| crystal | space group | theory | result |
|---|---|---|---|
| Ti8Mo9Al47 | Pmmm | r2SCAN | unit-cell volume 972.2 Å³; number of atoms in the cell 64 |
| PdSeO3 | P21/m | rev-vdW-DF2 | unit cell volume 150.8 Å³; number of formula units Z 2 |
| ordered SrHf0.5Zr0.5O3 | P21/c | HSE06 | cell volume V 274.4 Å³; number of atoms in the cell 20; volume per atom 13.72 Å³ |
| GaAl3BP5 | R3m | PET-OMat-S+D3(BJ) (machine-learned potential) | unit cell volume (hexagonal axes, Z = 3) 554.1 Å³ |
| Ba2UCuO6 | Fm-3m | PBEsol | conventional cell volume 573.6 Å³; number of atoms in the cell 40 |
| CGSe (CuGaSe2) | Pmn21 | PET-MAD-S 1.6 (machine-learned potential) | unit cell volume (8 atoms) 176.6 Å³; volume per atom 22.07 Å³ |
| CsRh4Ga2Ge2 | I4/mmm | r2SCAN+rVV10 | volume of the conventional unit cell (18 atoms) 351.0 Å³ |
| Fe3PtPdNi | Pmm2 | PET-OMat-S (machine-learned potential) | unit cell volume (6 atoms) 78.25 Å³ |
| BiGaS3 | P21/m | PET-OMat-S (machine-learned potential) | unit-cell volume (10 atoms) 274.4 Å³ |
| RbPBr6 | C2/m | HSE12 | unit cell volume 597.3 Å³; number of formula units Z 2 |
| TeSe3O8 | Pm | r2SCAN+D3(BJ) | cell volume V 171.0 Å³; number of formula units Z 1; volume per atom 14.25 Å³ |
| Cu2Ag2SO | Cmm2 | PBE+U | unit cell volume 229.2 Å³; number of atoms in the cell 12; volume per atom 19.10 Å³ |
| Fe2Pt6CuAg | Cm | EAM (force field) | volume of the conventional unit cell 275.7 Å³; number of atoms in the cell 20 |
| scandium orthovanadate (ScVO4) | Cmcm | r2SCAN | volume of the unit cell 312.2 Å³; number of formula units Z 4 |
| MgTiRuIr | F-43m | PBEsol | unit cell volume (16 atoms) 229.0 Å³; volume per atom 14.31 Å³ |
| BaAuIn2Si | Fmm2 | r2SCAN | cell volume 505.1 Å³; number of atoms in the cell 20 |